{"compound": "La2CoCuGa", "space_group": "P21/m", "method": "DFT (r2SCAN)", "mean Bader charge (La) [e]": 1.20, "mean Bader charge (Co) [e]": -0.86, "mean Bader charge (Cu) [e]": -0.98, "mean Bader charge (Ga) [e]": -0.55}
{"compound": "LaSnSbO6", "space_group": "P312", "system": "electrons", "method": "HSE06 + SOC", "Seebeck coefficient at 600 K (doping 1e+18 per cm³) [μV/K]": -477, "Seebeck coefficient at 600 K (doping 1e+19 per cm³) [μV/K]": -282, "Seebeck coefficient at 600 K (doping 1e+20 per cm³) [μV/K]": -113}
{"compound": "NiSc", "space_group": "Pm-3m", "method": "DFT (r2SCAN)", "density [g/cm³]": 5.53, "cohesive energy [eV/atom]": 4.81, "states at Fermi level [per eV per atom]": 0.654}
{"compound": "ZnBa2F6", "space_group": "I4/mmm", "method": "DFT (r2SCAN)", "electron Frohlich coupling": 5.04, "electron polaron binding [meV]": 201, "electron polaron mass [m_e]": 2.3, "mean longitudinal polar phonon [meV]": 37}
{"compound": "Ba3Cr2MoO9", "space_group": "P63/mmc", "method": "r2SCAN+U", "highest mode slope [cm-1/GPa]": 5.3, "highest mode Gruneisen parameter": 0.98, "least Gruneisen parameter of modes from 50 cm-1": 0.48, "bulk modulus [GPa]": 140}
{"compound": "Dy9H11S8", "space_group": "R-3m", "method": "r2SCAN+rVV10 with independent particles and HSE06's gap, at long wavelengths", "long-wave birefringence by independent particles": 0.106, "long-wave refractive index by independent particles": 2.58}
{"compound": "Sc2Ir3Ga", "space_group": "P63/mmc", "method": "DFT (r2SCAN)", "field gradient Vzz (Sc) [×10²¹ V/m²]": 0.14, "field gradient's asymmetry (Sc)": 0.00, "quadrupole coupling size (Sc) [MHz]": 0.729, "highest NQR line (Sc) [MHz]": 0.156, "field gradient Vzz (Ga) [×10²¹ V/m²]": -8.00, "field gradient's asymmetry (Ga)": 0.00}
{"compound": "GaCu3La2", "space_group": "Pmm2", "method": "DFT (r2SCAN)", "interband ε2 (3 eV)": 8.7, "interband ε2 (5 eV)": 6.6}
{"compound": "Fe2Mn4P3", "space_group": "Amm2", "method": "DFT (r2SCAN)", "mean Bader basin volume (Mn) [Å³]": 10.3, "mean Bader basin volume (Fe) [Å³]": 10.8, "mean Bader basin volume (P) [Å³]": 15.8}
{"compound": "Nb2Sr4O9", "space_group": "P63/m", "system": "holes in the valence band", "method": "HSE06 + SOC", "highest power factor over relaxation time (300 K) [×10¹⁰ W/(m K² s)]": 13, "highest power factor over relaxation time (600 K) [×10¹⁰ W/(m K² s)]": 13, "highest power factor over relaxation time (900 K) [×10¹⁰ W/(m K² s)]": 13}
{"compound": "TaScSr2S6", "space_group": "P21/c", "method": "DFT (r2SCAN)", "field gradient Vzz (Sr) [×10²¹ V/m²]": -2.84, "field gradient's asymmetry (Sr)": 0.28, "quadrupole coupling size (Sr) [MHz]": 20.9, "highest NQR line (Sr) [MHz]": 3.47, "field gradient Vzz (Sc) [×10²¹ V/m²]": 0.77, "field gradient's asymmetry (Sc)": 0.41}
{"compound": "MnNiN2", "space_group": "I-42d", "method": "DFT (r2SCAN)", "shear modulus [GPa]": 46.5, "Young's modulus [GPa]": 128, "Poisson ratio": 0.38, "density [g/cm³]": 5.74, "hydrostatic bulk modulus [GPa]": 178, "universal anisotropy index": 0.51}
{"compound": "AlAgTeS(110) slab", "space_group": "Cc", "system": "S termination above Al, from the bulk band edges", "method": "hybrid DFT (HSE06)", "surface ionization energy [eV]": 6.17}
{"compound": "GaNa2H5", "space_group": "P4/mmm", "method": "N12", "hole mass (harmonic mean over directions) [m_e]": 0.796}
{"compound": "C21H13N3O2", "space_group": "P-1", "method": "r2SCAN+rVV10", "distance to the next valence band [eV]": 0.02}
{"compound": "ScMn2B2", "space_group": "I4/mmm", "method": "DFT (r2SCAN)", "quadrupole coupling size (Mn) [MHz]": 21.2, "highest NQR line (Mn) [MHz]": 6.36, "field gradient Vzz (B) [×10²¹ V/m²]": -0.33, "field gradient's asymmetry (B)": 0.00, "quadrupole coupling size (B) [MHz]": 0.326, "highest NQR line (B) [MHz]": 0.163}